Simulation summary

* Al₂GaNi₂ in P3̄m1, No. 164, spin-orbit: if heavy: phonons alone in r2SCAN, at 300 K resistivity due to electron-phonon scattering at 300 K 5.60 μΩ cm, electron λ_mfp (300 K, r2SCAN, any SOC correction applied) 27.6 nm